Simulation summary

According to r2SCAN+DMFT at 600 K with a fixed double counting, B2 TiCo (space group Pm-3m) has a daylight transmittance of a metal's 10 nm film by DMFT of 15 %, a paramagnet's gap in DMFT's optics of 0.0 eV, a reflectance at 5000 nm by DMFT of 94 % and a solar absorptance of a flat surface by DMFT of 42.8 %. In experiments on TiCo (Pm-3m), the band gap is 0 eV (a metal, no gap).